First-principles data

At the DFT (PBEsol) level, tetragonal tungsten iron silicide WFe<sub>3</sub>Si<sub>2</sub> (space group P4/mmm, no. 123) (under uniaxial strain of +0.75% in the [100] direction) shows a lowest zone-center optical phonon frequency (negative if imaginary) of 125.9 cm^-1.